First-principles data

Crystal; Space group; System; Method; Remark; Result
Ca2Pt4AgSb3; P-4m2; -; r2SCAN; -; Fermi-level DOS including spin-orbit effects 0.39 per eV per atom
PtGe2; P2_1/c; -; PET-OMat-S (machine-learned potential); -; formation energy -0.35 eV atom⁻¹
ThGe2(041) surface; Cmmm; -; r2SCAN; -; electron work function 3.62 eV
La2IrCuAs2O2; P-4m2; -; HSE06; -; theoretical electronic band gap 0.00 eV
Rb2SrUSe4; P2/m; -; r²SCAN+rVV10; -; "energy above hull (E_hull) 0.0 meV per atom; cohesive energy E_c 4.34 eV atom⁻¹; density 5.17 g/cc; formation energy with SOC -1.784 eV atom⁻¹"
La4SI5; C2/m; -; r²SCAN+rVV10; -; "modulus of rigidity (G) 16 GPa; Young's modulus 41 GPa"
73.7HfO2-11.7Ta2O5-14.5SiO2 glass (mol%); -; -; r²SCAN+rVV10; "a learned potential made the glass; this method failed its lab check; its conductivities tend to be low"; κ_AF(600 K) 0.845 W/(m K)
CsBSe3; P21/c; -; r²SCAN+rVV10 shifted to the HSE06 gap; -; "direct absorption onset at α = 1 μm⁻¹ 2.88 eV; theoretical energy difference ΔE (absorption onset minus band gap) 0.24 eV; direct absorption onset at α = 10 μm⁻¹ 3.11 eV; direct absorption coefficient at 589 nm 0.00 per μm; limiting efficiency of a 0.5-micrometre-thick solar cell based on the direct absorption spectrum 5.8 %"
CsMoF7; Pa-3; -; r²SCAN with spin–orbit coupling; -; "valence-band spin splitting 0.00 meV; spin-splitting parameter α of the valence band 0.00 eV Å; conduction-band spin splitting 0.00 meV; spin-splitting coefficient α for conduction electrons 0.00 eV Å"
MgRuSn4; I4/mcm; -; r2SCAN; -; "unscreened plasma frequency 2.5 eV; square root of the mean-square Fermi velocity 0.45 ×10⁶ m/s; logarithmic average phonon frequency ω_log 14 meV; ħω̄_2 17 meV; λ⟨ω²⟩ 75 meV²; energy below which phonons contribute 50% of the EPC constant λ 16 meV"
ScWMn4; F-43m; -; r2SCAN; -; "modulus of rigidity (G) 73.7 GPa; Young's modulus 175 GPa; Poisson coefficient 0.19; density 8.41 g/cc; bulk modulus (K) 93.1 GPa; universal anisotropy 0.03"
Ba4CePu3O12; Cm; -; r²SCAN+U; -; "depth of the other spin channel's band edge below the valence band maximum 1.45 eV; width of the fully spin-polarized energy window above the CBM 0.02 eV"
C25H35NO4; P1; -; r²SCAN+rVV10; -; "n(N 2p) per atom summed over filled states 3.4; barycentre of the filled part of the N 2p band referenced to the valence band edge E_v -5.48 eV"
RbLiH2Br2Cl2; C2; +2.4% uniaxial strain along [010], other dimensions held; r2SCAN; -; hole eff. mass (directional harmonic avg.) 1.638 m0
Y3ScO6; R-3; -; r2SCAN; -; "dE_g/dT at 300 K -0.89 meV/K; zero-point renormalisation (ZPR) of E_g -563 meV; band gap renormalization at 300 K -703 meV; ΔE_g (0 K → 300 K) -140 meV; average high-frequency dielectric constant ε_∞ 3.90"
LiGeSe2; P-1; Sb on Se's site, site 2i at 0.29 0.78 0.4, in the growth that favours it most; r²SCAN with HSE06 band edges; further charges may be stable; "energy of formation for net charge 0 with the electron chemical potential at the VBM 1.05 eV; energy of formation for net charge -1 with the electron chemical potential at the VBM 2.17 eV"
Ti2MoAl; P4/mmm; -; r2SCAN; -; "modulus of rigidity (G) 63.5 GPa; Young's modulus 166 GPa; Poisson coefficient 0.31; density 5.66 g/cc; bulk modulus (K) 144 GPa; universal anisotropy 0.10"
CsDy2Ag3Te5; Cmcm; -; r²SCAN+rVV10; -; "modulus of rigidity (G) 19.8 GPa; Young's modulus 50.8 GPa; Poisson coefficient 0.28; density 6.97 g/cc; bulk modulus (K) 38.7 GPa; universal anisotropy 0.28"
Na2MgHf2Te6; C2/m; -; r²SCAN+rVV10; -; V/N 30.3 Å³ per atom
CaY3Te4; Pm-3m; -; r²SCAN+rVV10; -; bulk modulus 62 GPa
AgMnIrO6; P-31c; -; r2SCAN; -; "principal component of the electric field gradient at the silver site 2.81 ×10²¹ V/m²; asymmetry parameter η of the Ag EFG tensor 0.00; principal component of the electric field gradient at the manganese site 0.66 ×10²¹ V/m²; asymmetry parameter η of the Mn EFG tensor 0.00; absolute value of eQV_zz/h at the manganese nucleus 5.23 MHz; frequency of the uppermost Mn NQR line 1.57 MHz"
Zr2Ti2VC5; R-3m; -; HSE06; -; density of electronic states g(E) within roughly 0.4 eV on either side of the Fermi level 0.182 states/eV per atom
TiV15O24; P1; -; r2SCAN; -; formation energy -2.70 eV atom⁻¹
chalcopyrite ZnSnSb2 (110)/cubic InAs (110) interface; -; -; r²SCAN+rVV10; not checked against measurements; "valence band lineup (ZnSnSb2 measured from InAs) 0.63 eV; conduction band lineup (ZnSnSb2 measured from InAs) 0.66 eV"